First-principles data

r²SCAN+U run on Ba3MnTi2O9 in P-3m1 finished: field gradient Vzz (Mn) = 0.04 ×10²¹ V/m², field gradient's asymmetry (Mn) = 0.64, quadrupole coupling size (Mn) = 0.321 MHz, highest NQR line (Mn) = 0.090 MHz, field gradient Vzz (Ti) = -0.04 ×10²¹ V/m², field gradient's asymmetry (Ti) = 0.04
r²SCAN run on SrPtZn2Ge in Imm2 finished: field gradient Vzz (Sr) = -1.24 ×10²¹ V/m², field gradient's asymmetry (Sr) = 0.57, quadrupole coupling size (Sr) = 9.16 MHz, highest NQR line (Sr) = 1.49 MHz, field gradient Vzz (Ge) = 5.26 ×10²¹ V/m²